Q: What does r²SCAN give for orthorhombic LaNiSi2 in Cmcm?
A: The mean formation energy of a set of vacancies is 1.77 eV.

Task: estimate the r²SCAN result for orthorhombic Al4Au3Ho2Si2 in Cmmm.
Answer: mean formation energy of a set of vacancies 1.76 eV